Within r²SCAN, RbSm(CO₃)₂ (space group C2/c) is found to have an ion-clamped dielectric constant (r²SCAN) of 2.74.
sulvanite-type copper tantalum telluride was studied in r²SCAN, where its ion-clamped dielectric constant (r²SCAN) equals 8.85.
Within r²SCAN, Cd3BeTe4 (space group I-42m) is found to have an ion-clamped dielectric constant (r²SCAN) of 7.44.